First-principles data

| Crystal | Space group | Case | Theory | Remark | Result |
|---|---|---|---|---|---|
| ScCrRh6 | P4/mmm | - | r²SCAN | - | atomic volume 14.2 Å^3/atom |
| P42/m PdS(100) on P-4m2 InGaSb2(100) [zincblende (110)] | - | - | r2SCAN+rVV10 with HSE06 band edges | - | hole barrier from PdS into InGaSb2 -1.04 eV; electron barrier from InGaSb2 into PdS -0.27 eV |
| CdZn3O4 | Amm2 | - | AM05 | - | average electron effective mass 0.11 mₑ |
| NaGe2N3 | Cmc21, #36 | - | r²SCAN | - | K/μ 1.78; longitudinal sound velocity vL 7.47 km s⁻¹; vt 4.23 km s⁻¹; average sound velocity 4.71 km s⁻¹; TD 609 K; κL,min 1.7 W m⁻¹ K⁻¹ |
| CaMg7Zn5 | Imm2 | - | r²SCAN | - | elastic stiffness C11 95.8 GPa; elastic stiffness C12 31.8 GPa; elastic stiffness C13 27.4 GPa; elastic stiffness C22 104 GPa; elastic stiffness C23 18.3 GPa; elastic stiffness C33 106 GPa |
| elpasolite-type (NH4)2NaInF6 | - | - | r2SCAN shifted to the HSE06 gap | - | static refractive index n(0) 1.45; clamped-ion dielectric permittivity ε(∞) 2.09; refractive index n (λ = 589 nm) 1.45; Abbe number Vd 91; direct optical absorption onset E_onset at 1 μm⁻¹ 7.89 eV; theoretical absorption onset energy minus bandgap 0.31 eV |
| Sr4Fe4O11 | Cmmm, #65 | absolute temperature 300 K | r2SCAN+U | - | median free path of the heat carriers 16 nm; thermal-conductivity-weighted median phonon group velocity 3.2 km s⁻¹; median heat-carrier lifetime 5.2 ps |
| Ac2CuRuO6 | I4/m, #87 | - | r²SCAN | - | Cu spin moment magnitude (with SOC) 0.50 μ_B; Ru spin moment magnitude (with SOC) 1.27 μ_B; net spin magnetic moment including spin–orbit interaction 2.99 μB per formula unit |
| AuN2Te | P-1, #2 | - | r2SCAN+SOC | The undoped crystal's own electrons and holes change the coefficient by 10 μV/K or more up to 10¹⁸ per cm³ at 600 K and up to 10¹⁹ at 900 K, and the second set's often at heavier doping and lower temperature too. Those values hang on the gap, and on giving electrons and holes the same relaxation time. r2SCAN usually makes a gap too narrow. HSE06 gives these bands a gap of 1.13 eV | S_undoped(600 K) -99 uV/K; S_undoped(900 K) -92 uV/K |
| MgPt2Co | C2/m | - | GGA-PBEsol | - | net spin moment 0.52 μ_B/atom |
| Ti4VGa5 | P4/mmm, #123 | - | GGA-PBEsol | - | compression modulus 136 GPa |
| LiTaOsGe | F-43m, #216 | - | PET-OMat-S+D3(BJ) (machine-learned potential) | - | lowest zone-center optical phonon frequency (negative if imaginary) 179.1 1/cm |
| Mg3CuZn2 | Cmcm, #63 | - | r²SCAN | - | mean Bader charge on magnesium atoms 1.37 e; mean Bader charge on copper atoms -2.09 e; mean Bader charge on zinc atoms -0.91 e |
| HoRh(100)/monoclinic ZrO2(11-1) | - | - | r2SCAN+rVV10 with HSE06 band edges | this method failed a lab check: a barrier's change between two metals on one substrate; 4f levels left out | Schottky barrier to the conduction band 0.754 eV; Schottky barrier to the valence band 4.45 eV |
| Hf4InC2Bi | P-6m2, #187 | - | r²SCAN | - | G 84.8 GPa; Young's modulus of elasticity 211 GPa; Poisson ratio 0.24; mass per unit volume 12.4 g/cc; bulk modulus −V(∂P/∂V) 137 GPa; universal elastic anisotropy (AU) 0.00 |
| ordered Mg0.5Zn1.5Ag3 | P21/m, #11 | - | r²SCAN | - | mean Bader charge on magnesium atoms 1.56 e; mean Bader charge on silver atoms -0.41 e; mean Bader charge on zinc atoms 0.30 e |
| Li2CrF4 | C2/m, #12 | - | GGA-PBEsol | - | atomic volume 10.9 Å^3/atom |
| zinc-blende gallium monoarsenide | - | Mg incorporated on the Ga sublattice complexed with H in an interstitial position | HSE | - | pairing energy (energy cost of separating the pair) for Mg_{Ga}^{-} + H_{i}^{+} → (Mg_{Ga}-H_{i})^{0} 0.62 eV; pairing energy (energy cost of separating the pair) for Mg_{Ga}^{-} + H_{i}^{-} → (Mg_{Ga}-H_{i})^{2-} -0.15 eV |
| NbAg2 | P6/mmm, #191 | P = 12 GPa | GGA-PBEsol | - | DOS within ~0.2 eV of EF 0.288 states/eV per atom; mean Fermi speed 5.623 10⁵ m/s |
| hafnium germanate | I41/a, #88 | - | r2SCAN with independent particles and HSE06's gap, at long wavelengths | - | zero-frequency birefringence at the independent-particle level 0.048; index of refraction n(λ → ∞) at the independent-particle level 2.00 |
| arsenic dioxide | Pnma, #62 | H in an interstitial position, in the growth limit that most favours this defect | r2SCAN+rVV10 with HSE06 band edges | - | formation energy in the +1 charge state with the Fermi level at the valence band maximum -1.54 eV; formation energy in the 0 charge state with the Fermi level at the valence band maximum 2.04 eV; formation energy in the -1 charge state with the Fermi level at the valence band maximum 4.38 eV |
| RhPt | Pmmn | - | OFR2 | - | atomic volume 14.3 Å^3/atom |
| Cu2ZnSiSe2S2 | C2 | - | r²SCAN | - | K/μ 2.29; longitudinal sound velocity vL 5.16 km s⁻¹; vt 2.71 km s⁻¹; average sound velocity 3.03 km s⁻¹; TD 336 K; κL,min 0.81 W m⁻¹ K⁻¹ |
| HfO2–Ta2O5–Y2O3–SiO2 glass (74.6 mol% HfO2, 11.2 mol% Ta2O5, 7.1 mol% Y2O3, 7.1 mol% SiO2) | - | - | r2SCAN+rVV10 | a learned potential made the glass | κ_min (Cahill-Pohl, 300 K) 0.87 W m⁻¹ K⁻¹; κ_min (Cahill-Pohl, high-T limit) 0.96 W m⁻¹ K⁻¹; P-wave velocity VP 4.64 km s⁻¹; transverse sound velocity vt 2.36 km s⁻¹ |